At the HSE06 hybrid DFT level, the F–Sr complex (F_{O}–Sr_{Hf}) in monoclinic HfO2 (P21/c, monoclinic) (remark: the host may rearrange around F_O–Sr_Hf(+2); a lower state of F_O–Sr_Hf(+2) may be missing; the host may rearrange around Sr_Hf(+2)) shows an E_bind for Fermi level at the host's own trapped hole's level (positive means attraction) of 0.14 eV.